{"formula": "TaRuP", "sg": "Pnma", "xc": "r2SCAN meta-GGA", "absorption of a small sphere in water (400 to 700 nm) [μm²/μm³]": 9.3, "absorption of a small sphere in water (700 to 1350 nm) [μm²/μm³]": 2.5}
{"formula": "Ag4Au4Ge", "sg": "I4/mmm", "xc": "MACE-MPA-0 (machine-learned potential)", "elastic constant C44 [GPa]": 22.78, "Poisson's ratio (Hill average)": 0.412, "longitudinal speed of sound in a polycrystal [km/s]": 2.985, "transverse speed of sound in a polycrystal [km/s]": 1.153, "elastic Debye temperature [K]": 148.5}